R-3m CdCN2(01-12) on I41/a CaWO4(001) / r²SCAN+rVV10 / work per unit area to separate the interface into two free surfaces: 0.549 J/m^2 / shortest nearest-neighbour distance across the interface: 2.38 angstrom / interface dipole potential: -0.141 eV